Calculated properties

## Y2Cl3 in C2/m
r2SCAN results
magnetic moment per formula unit: 0.00 μB

## Cu3Ni2Co2 in Cm
PBEsol results
remark: another spin order may be lower
magnetic moment per formula unit: 3.92 μB

## La2ZrTe6 in P-62m
PBE results
magnetic moment per formula unit: 0.00 μB

## VMnB4 in P6/mmm
r2SCAN results
magnetic moment per formula unit: 2.18 μB

## vulcanite CuTe in Pmmn
r2SCAN+rVV10 results
magnetic moment per formula unit: 0.00 μB

## Ca3Sb2 in Pnma
r2SCAN+rVV10 results
magnetic moment per formula unit: 0.00 μB

## BiNi2ScY4F in I4/mcm
r2SCAN results
remark: the magnetic order is undecided
magnetic moment per formula unit: 2.38 μB

## MnPd2In in Fm-3m
HISS results
magnetic moment per formula unit: 4.83 μB

## Ga9Co3Y2 in Cmcm
r2SCAN results
magnetic moment per formula unit: 0.00 μB

## Zn4CdS5 in P3m1
r2SCAN results
magnetic moment per formula unit: 0.00 μB

## SiP4Se2 in P-1
r2SCAN+rVV10 results
magnetic moment per formula unit: 0.00 μB

## ScNi3Na4O8 in C2/m
r2SCAN results
remark: the magnetic order is undecided
magnetic moment per formula unit: 3.00 μB

## MnMgKCl5 in C2/c
r2SCAN+U+rVV10 results
magnetic moment per formula unit: 0.00 μB

## AgCuZnCl4 in Pc
PBEsol results
magnetic moment per formula unit: 0.00 μB

## Zn2V3MnO8 in R-3m
HSE06 results
remark: another spin order may be lower
magnetic moment per formula unit: 10.00 μB

## Cd2Sr3Li5 in P4/mbm
r2SCAN+rVV10 results
magnetic moment per formula unit: 0.00 μB

## Bi2Tl2PdLi in F222
PBE results
magnetic moment per formula unit: 0.00 μB

## CuAl2-type Fe2B
PBE0 results
magnetic moment per formula unit: 5.00 μB

## N2S3Cl2 in P21
PBE+D3 results
magnetic moment per formula unit: 0.00 μB

## PdCs2Cl6 in Fm-3m
r2SCAN+rVV10 results
magnetic moment per formula unit: 0.00 μB

## ScCuMn2S4 in P4/mmm
PBEsol results
remark: another spin order may be lower
magnetic moment per formula unit: 2.53 μB

## In2F3 in P21/c
r2SCAN results
magnetic moment per formula unit: 0.00 μB

## Bi2TlO4Br in P4/mmm
r2SCAN results
magnetic moment per formula unit: 0.00 μB

## In2PdMg3Ho3 in P-62m
r2SCAN results
remark: 4f moments left out
magnetic moment per formula unit: 0.00 μB